DFT results

At the PBEsol+DMFT level, Ru2PtAl3 (Cmmm) (at 4.5 GPa) shows an electronic heat capacity coefficient γ of 3.138 mJ/(mol K²).

At the PBEsol+DMFT level, Cr4Fe(010) surface (C2/m, no. 12) (slab thickness = 8.0 Å) shows an electronic heat capacity coefficient γ of 46.200 mJ/(mol K²).

According to PBEsol+DMFT, Na2AlNiO4 (P2/m, no. 10) (at p = 2 GPa) (remark: not the ground state) has an electronic heat capacity coefficient γ of 43.440 mJ/(mol K²).

According to PBEsol+DMFT, Hf2RhZn (P4/mmm, no. 123) has an electronic heat capacity coefficient γ of 4.964 mJ/(mol K²).

According to PBEsol+DMFT, Ta2RuCN2 (Pm, no. 6) has an electronic heat capacity coefficient γ of 9.210 mJ/(mol K²).

At the PBEsol+DMFT level, pyrite palladium diselenide (PdSe2) shows an electronic heat capacity coefficient γ of 5.088 mJ/(mol K²).

According to PBEsol+DMFT, Fe5Al4Si (P4/mmm, no. 123) has an electronic heat capacity coefficient γ of 46.20 mJ/(mol K²).

At the PBEsol+DMFT level, infinite-layer YNiO2 shows an electronic heat capacity coefficient γ of 24.876 mJ/(mol K²).

According to PBEsol+DMFT, Pt4NiCu5 (C2/m, no. 12) has an electronic heat capacity coefficient γ of 30.68 mJ/(mol K²).

At the PBEsol+DMFT level, Co7Ga3(100) surface (C2/m, no. 12) (slab thickness = 11.3 Å) (remark: doubtful: the cells may differ in a second way, such as a distortion that only some of them made, so their differences needn't come from the stated change) shows an electronic heat capacity coefficient γ of 142.8 mJ/(mol K²).

According to PBEsol+DMFT, YNbSi(001) surface (I4/mmm, no. 139) (slab thickness = 15.5 Å) has an electronic heat capacity coefficient γ of 6.471 mJ/(mol K²).

At the PBEsol+DMFT level, PdMn7 (Fm-3m, no. 225) shows an electronic heat capacity coefficient γ of 77.384 mJ/(mol K²).

At the PBEsol+DMFT level, NaCl-type chromium monocarbide (CrC) shows an electronic heat capacity coefficient γ of 9.318 mJ/(mol K²).

At the PBEsol+DMFT level, Co2NiAl3 (Cmmm) shows an electronic heat capacity coefficient γ of 14.868 mJ/(mol K²).

According to PBEsol+DMFT, Sc4CoAg3 (P4/mmm, no. 123) (uniaxial strain ∥ [001]: +3.6%) has an electronic heat capacity coefficient γ of 18.320 mJ/(mol K²).

According to PBEsol+DMFT, HfNbP2 (R3m, no. 160) has an electronic heat capacity coefficient γ of 5.944 mJ/(mol K²).